DFT results

1. Sn3O2F2 (Pnma): r²SCAN+rVV10 number of electrons in occupied 2p states per F atom 5.6, centroid of the occupied F 2p PDOS (E_VBM = 0) -4.35 eV
2. SrWN3 (P1): r²SCAN energy separation ΔE to the next valence band 0.52 eV
3. 4H-SiC(000-1)–Y5Ge3 interface: r²SCAN with HSE06 band edges (remark: this method failed its lab check) barrier height ΦBn 2.32 eV, barrier height ΦBp 0.81 eV
4. CuRuTeO6 (C2/c): r²SCAN (remark: may be too low, without LO-TO splitting) highest lattice vibrational frequency 653 1/cm